Simulation summary

LiC2HO4·H2O in P1; r2SCAN; elastic constant (C44) 25.6 GPa; elastic constant (C55) 11.5 GPa; elastic constant (C66) 22.5 GPa; elastic constant (C14) 0.3 GPa; elastic constant (C15) 1.3 GPa; elastic constant (C16) -10.8 GPa
Mg<sub>6</sub>TiO<sub>8</sub> in Fm-3m, Cl atom occupying an O lattice site (Cl<sub>O</sub>), 24e site (0.23, 0, 0); r2SCAN with HSE06 band edges; zero phonon line (hole capture at charge 0) 4.45 eV; mean phonon energy (hole capture at charge 0) 70 meV; emission peak if radiative (hole capture at charge 0) 3.20 eV
ordered SnS<sub>1.5</sub>Se<sub>0.5</sub> in Pmn2<sub>1</sub>; rVV10; energy of formation -0.4 eV per atom
Fm-3m NaI(110) on Fddd Sc2S3(001); r2SCAN+rVV10 with HSE06 band edges; valence offset (film less substrate) -0.826 eV; conduction offset (film less substrate) 1.71 eV
TlBaTeBr in R-3m; r2SCAN+rVV10; electrons per atom (filled shells, Tl 6s) 1.9; band centre from the valence band top (filled shells, Tl 6s) -4.55 eV; electrons per atom (filled shells, Tl 6p) 1.1; electrons per atom (filled shells, Ba 5p) 6.0; band centre from the valence band top (filled shells, Ba 5p) -12.74 eV; electrons per atom (filled shells, Te 5s) 1.8
Pd<sub>3</sub>Cu<sub>7</sub> in C2/m; r2SCAN; volume 13 Å³ per atom
La7Ni2S2 in Imm2; r2SCAN; energy above hull 132 meV/atom; cohesive energy 4.76 eV/atom; density 6.35 g/cm³
V7Ru in I4/mmm; HSE06; volume 13 Å³ per atom
CuAgCd2Ga2Se6 in P1; B3LYP (remark: doubtful: it includes the strain energy of another functional's geometry); energy of mixing from AgCdGaSe3 and CuCdGaSe3 in the Cm structure 4.939 meV/atom
RbFeSe<sub>2</sub> in C2/c; HSE06; calculated band gap 2.0 eV
Ba<sub>6</sub>Ag<sub>2</sub>S in P2<sub>1</sub>/c; r2SCAN; mean Bader charge (Ba) 0.90 e; mean Bader charge (Ag) -1.82 e; mean Bader charge (S) -1.54 e
ZnIn<sub>2</sub>GeN<sub>4</sub>(010) surface in Pc; r2SCAN+rVV10; surface energy 1.6 J/m²